YPdP in P63/mmc, at: A
functional: PBEsol, harmonic
ratio of upper to lower edge frequency of the lowest phonon band gap (PBEsol, 1 if no gap): 1.51
phonon zero-point energy (ZPE) with the PBEsol functional: 31.9 meV/atom
PBEsol vibrational entropy S_vib at 298 K: 102.3 J/(mol K)
minimum A-point phonon frequency (PBEsol, imaginary modes given as negative): 57 cm-1